Li1 N1 (No. 47) by r²SCAN -> V/N 9.1 Å³ per atom
Ba3 Cu2 F4 S2 (No. 65) by DD-r2SCANH with spin-orbit coupling -> DD-r2SCANH minimum direct gap minus fundamental gap 0.00 eV
S1 Se1 Zr1, nanosheet, two layers, turned 180°, Se over Zr by PBE+D3(BJ) -> interlayer binding energy E_b of the two sheets 0.376 J/m2
Li2CeCu2Si2 (R-3m) by r2SCAN+rVV10 -> density ρ 4.94 g/cm3, E_compound − E_competing phases 25 meV atom⁻¹, cohesive energy per atom 4.05 eV per atom, density of states at the Fermi level 0.54 per eV per atom
SrAuSb (P63/mmc) by r²SCAN -> density ρ 7.96 g/cm3, cohesive energy per atom 3.61 eV per atom, density of states at the Fermi level 0.03 per eV per atom
NaInF4 (P2/c) by r²SCAN -> density ρ 4.25 g/cm3, cohesive energy per atom 4.05 eV per atom
Ga2AlAs3 (I-4m2) by PBE0 -> calculated energy gap 2.27 eV
Al1 Ba1 Pd1 (No. 129) by r2SCAN+rVV10 -> density ρ 5.49 g/cm3, cohesive energy per atom 4.06 eV per atom, density of states at the Fermi level 0.62 per eV per atom